Crystal & Symmetry & Method & Result \\
\hline
LiBr·H$_2$O & Pmma & r2SCAN+rVV10 shifted to the HSE06 gap & photon energy at which the direct absorption coefficient reaches 1 μm⁻¹ 5.95 eV; computed offset of the absorption onset above the band gap 0.17 eV; photon energy at which the direct absorption coefficient reaches 10 μm⁻¹ 6.63 eV; absorption coefficient at 589 nm from direct transitions 0.00 per μm; ideal solar conversion efficiency of a 0.5 micron thick PV cell without phonon-assisted absorption 0.0 % \\
C$_6$H$_6$AgNO$_3$S & P2$_1$/c & HSE06 & computed band gap E$_g$ 4.22 eV \\